First-principles data

[r2SCAN] La₂SeSPo (No. 8): unit-cell volume (Z = 2) = 326.7 Å³